With r2SCAN+U, we obtain for Mn7SiO12 (I41/acd) an elastic shear modulus of 66 GPa and an elastic modulus (E) of 178 GPa.

Calculations on Ti2BO (Cmcm) with r2SCAN yield an elastic shear modulus of 159 GPa and an elastic modulus (E) of 384 GPa.

Calculations on Y5NiIr4 (P4/mmm) with r2SCAN yield an elastic shear modulus of 43.6 GPa, an elastic modulus (E) of 117 GPa, a Poisson's ratio ν of 0.34, a ρ_calc of 10.7 g cm⁻³, a bulk modulus B of 125 GPa and a universal anisotropy factor AU of 0.26.

With r2SCAN, we obtain for KAg7Rh8S16 (Cm) an elastic shear modulus of 23 GPa and an elastic modulus (E) of 63 GPa.

With r2SCAN+U, we obtain for Co8WO4(SO4)7 (Cmm2) an elastic shear modulus of 40 GPa and an elastic modulus (E) of 101 GPa.

With r2SCAN+U, we obtain for Mg2FeNb2O8 (C2/c) an elastic shear modulus of 62.2 GPa, an elastic modulus (E) of 163 GPa, a Poisson's ratio ν of 0.31, a ρ_calc of 4.76 g cm⁻³, a bulk modulus B of 139 GPa and a universal anisotropy factor AU of 0.38.

In the lab, LaP (Fm-3m) shows a density of 5.157 g/cm³ (X-ray) and a bulk modulus of 67 GPa. Calculations on rock salt lanthanum phosphide with r2SCAN+rVV10 yield an elastic shear modulus of 48.7 GPa, an elastic modulus (E) of 121 GPa, a Poisson's ratio ν of 0.24, a ρ_calc of 5.09 g cm⁻³, a bulk modulus B of 78.3 GPa and a universal anisotropy factor AU of 0.63.

Calculations on LuY3Ti4O14 (C2/c) with r2SCAN yield an elastic shear modulus of 110 GPa and an elastic modulus (E) of 279 GPa.